Within r2SCAN+rVV10, harmonic, cubic RuTe2 (element: Te) is found to have a root-mean-square displacement of Te along one axis at 298 K by r2SCAN with dispersion forces of 0.060 Å.
orthorhombic AuCsTe in Pmma (element: Te) was studied in r2SCAN+rVV10, harmonic, where its root-mean-square displacement of Te along one axis at 298 K by r2SCAN with dispersion forces equals 0.160 Å.